According to PBEsol, NiBiF5 in C2/c (spins parallel) has a lattice constant a of 9.123 angstrom, a lattice parameter b of 6.616 angstrom, a c lattice constant of 7.696 angstrom, a ρ of 5.719 g/cm³ and an average nearest-neighbor distance of 2.015 angstrom.